DFT results

r²SCAN+rVV10, averaged at 300 K gives BaCrLaS4 (space group I4mm, No. 107) an average effective mass of holes of 1.40 m0.